Computed values

| Crystal | Symmetry | Theory | Resistivity × MFP, worst axis [×10⁻¹⁶ Ω m²] |
|---|---|---|---|
| LaAu₃Bi | Cmcm | r2SCAN | 42.3 |
| KAgHgBr₅ | C2/c | r2SCAN+rVV10 | 547 |
| Ba2Pd2Ga3 | C2/m | r2SCAN | 26.0 |
| Hf₄RhZn | P4/mmm | r2SCAN | 24.4 |